1. LiTh2(PO4)3 (space group Cc): r2SCAN mean Bader basin volume V_Bader of Li 4.0 Å3, mean Bader basin volume V_Bader of Th 16.8 Å3, mean Bader basin volume V_Bader of P 2.8 Å3, mean Bader basin volume V_Bader of O 15.4 Å3
2. MnNbF₆ (space group P-1), (110) facet, terminated by F over 2 F, from the bulk band edges: HSE06 E_vac − E_VBM 6.22 eV
3. KNaBeH₄ (space group P6₃): r2SCAN abs(C_Q) for Na 2.48 MHz, frequency of the uppermost Na NQR line 1.24 MHz, electric field gradient V_zz at Be 0.103 ×10²¹ V/m², η_Q(Be) 0.00, abs(C_Q) for Be 0.131 MHz, frequency of the uppermost Be NQR line 0.066 MHz
4. ScMn₂BC (space group Cmcm): r2SCAN L* value 78, CIELAB a* 2, colour coordinate b* 1, CIELAB chroma C* 2
5. Sr₃SeS₂ (space group Immm), negative charge carriers (e⁻): r2SCAN + SOC thermopower S with 1e+18 carriers/cm³ at 900 K -637 uV/K, thermopower S with 1e+19 carriers/cm³ at 900 K -439 uV/K, thermopower S with 1e+20 carriers/cm³ at 900 K -245 uV/K, thermopower S with 1e+21 carriers/cm³ at 900 K -88 uV/K
6. GeP₃ (space group R-3m): r2SCAN+rVV10 shear modulus G 41 GPa, E-modulus 99 GPa
7. Ba₂NF(10-14) on scandium fluoride (100): r2SCAN+rVV10 with HSE06 band edges barrier height for holes going from Ba₂NF to ScF₃ 5.52 eV, barrier height for electrons going from ScF₃ to Ba₂NF -1.43 eV
8. Ba₄ZnNb₃O₁₂ (space group Im-3m): r2SCAN interband imaginary permittivity ε″ at 0.5 eV 0.14, interband imaginary permittivity ε″ at 0.75 eV 0.00, interband imaginary permittivity ε″ at 1 eV 0.06, interband imaginary permittivity ε″ at 1.25 eV 1.1, interband imaginary permittivity ε″ at 1.5 eV 1.1, interband imaginary permittivity ε″ at 2 eV 0.08
9. In₀.₇₅Al₀.₂₅As₀.₃₁₂₅P₀.₁₂₅Sb₀.₅₆₂₅/Hg₀.₃₁₂₅Mg₀.₆₈₇₅Se₀.₂₅Te₀.₇₅, (110) orientation, at the in-plane lattice constant of MgSe₀.₁₈₇₅Te₀.₈₁₂₅: HSE06 + SOC barrier height for holes going from In₀.₇₅Al₀.₂₅As₀.₃₁₂₅P₀.₁₂₅Sb₀.₅₆₂₅ to Hg₀.₃₁₂₅Mg₀.₆₈₇₅Se₀.₂₅Te₀.₇₅ 0.826 eV, calculated E_g(In₀.₇₅Al₀.₂₅As₀.₃₁₂₅P₀.₁₂₅Sb₀.₅₆₂₅) 0.211 eV, calculated E_g(Hg₀.₃₁₂₅Mg₀.₆₈₇₅Se₀.₂₅Te₀.₇₅) 1.56 eV
10. RbCdPO₄ (space group I-4): GW (G0W0 from r2SCAN) calculated E_g (direct) 6.245 eV
11. TlIBr (space group I4/mmm): r2SCAN+rVV10 shifted to the HSE06 gap calculated absorption onset relative to the band gap 0.34 eV, absorption threshold for vertical transitions at α = 10 μm⁻¹ 2.84 eV, direct optical absorption coefficient α at λ = 589 nm 0.00 per μm, limiting efficiency of a 0.5-micrometre-thick solar cell based on the direct absorption spectrum 8.2 %
12. Ca2PuTe3 (space group Immm): HSE06 calculated bandgap 0.00 eV
13. NdCo₃P₂ (space group Pmmn): r2SCAN formation energy from the elements -0.80 eV atom⁻¹
14. Co2Ni8Pd (space group C2/m): r2SCAN μ_0M_s 0.95 T, spin polarization P at the Fermi energy -73 %
15. HgAlTe2 (space group I4/mcm): r2SCAN+rVV10 density of states at the Fermi level with spin-orbit coupling 0.23 per eV per atom
16. Sr₂YSbO₆ (space group P2₁/c), Si atom occupying a Sb lattice site: r2SCAN with HSE06 band edges (remark: further charges may be stable) N_unpaired (q = 0) 1, N_unpaired (q = -1) 0.00
17. MoFeRh2 (space group I4/mmm): r2SCAN L* value 83, CIELAB a* 1, colour coordinate b* -2, CIELAB chroma C* 2
18. GaCrSbO₆ (space group P4₂nm): r2SCAN+U and HSE06 (remark: signs depend on the cell's orientation) piezoelectric tensor component e15 0.21 C m⁻², piezoelectric tensor component e31 0.06 C m⁻², piezoelectric tensor component e33 -0.05 C m⁻²
19. SrCaAg (space group C2/m), (001) facet, 7.2 Å film: HSE06 (remark: doubtful: it includes the strain energy of another functional's geometry) surface energy per unit area 0.53 J/m^2
20. K₂Li₂PuS₄ (space group C2/m): r2SCAN hole effective mass m_h* at 2° from [100] 1.4 m_0, hole effective mass along [010] 15 m_0, valence-band hole effective mass at an angle of 2° to the reciprocal axis c* 42 m_0
21. orthorhombic SiAs₂: r2SCAN and r2SCAN+rVV10 ε_∞ 10.3, ionic permittivity 0.59, refraction index 3.20, birefringence 0.459, sub-bandgap reflectance 0.275, α_e 12.6 Å³ per formula unit
22. BaPdAgIn (space group R3m): r2SCAN abs(C_Q) for Pd 151 MHz, frequency of the uppermost Pd NQR line 45.3 MHz, electric field gradient V_zz at Ag 13.3 ×10²¹ V/m², η_Q(Ag) 0.00, electric field gradient V_zz at In 18.7 ×10²¹ V/m², η_Q(In) 0.00
23. Nb₃W₂Mo₂ (space group R-3m): HSE06 V/N 16.4 A^3/atom
24. W₅Ge₃ (space group I4/mcm): r2SCAN nearest-neighbour spacing d(Ge–Ge) 2.51 Å, nearest-neighbour spacing d(W–W) 2.51 Å, d_NN(W–Ge) 2.58 Å
25. CoFePaO₆ (space group P4₂nm): r2SCAN+U shifted to the HSE06 gap calculated absorption onset relative to the band gap 0.11 eV, absorption threshold for vertical transitions at α = 10 μm⁻¹ 1.96 eV, direct optical absorption coefficient α at λ = 589 nm 11 per μm, limiting efficiency of a 0.5-micrometre-thick solar cell based on the direct absorption spectrum 24.9 %
26. melt-quenched amorphous Si₆₅N₃₅ (2.403 g/cm3): r2SCAN+rVV10 (remark: a learned potential made the glass; this method failed its lab check; its conductivities tend to be low) Allen–Feldman thermal conductivity κ_AF at 300 K 0.851 W m⁻¹ K⁻¹, thermal diffusivity at 300 K 0.489 mm²/s
27. CdP₂O₆ (space group P2₁2₁2₁): r2SCAN electric field gradient V_zz at Cd -10.0 ×10²¹ V/m², η_Q(Cd) 0.66
28. InAl₃Sb₄ (space group P-43m): DD-PBE0 calculated bandgap 1.17 eV
29. Mg4InSn5 (space group P4/mmm): r2SCAN electric field gradient V_zz at In 2.50 ×10²¹ V/m², η_Q(In) 0.00, abs(C_Q) for In 46.8 MHz, frequency of the uppermost In NQR line 7.79 MHz
30. Nb₂CuCS₂ (space group P3m1), at 7.5 GPa: SevenNet-0 (machine-learned potential) wavenumber of the lowest-lying optical phonon at the Brillouin zone centre (negative if imaginary) 81.12 cm⁻¹
31. Y₃RuGa (space group Fmmm): r2SCAN interband imaginary permittivity ε″ at 0.5 eV 59, interband imaginary permittivity ε″ at 0.75 eV 46, interband imaginary permittivity ε″ at 1 eV 36, interband imaginary permittivity ε″ at 1.25 eV 29, interband imaginary permittivity ε″ at 1.5 eV 22, interband imaginary permittivity ε″ at 2 eV 19
32. KAgLa₂Br₈ (space group P2/m): r2SCAN+rVV10 CBM effective mass 20.00 m_0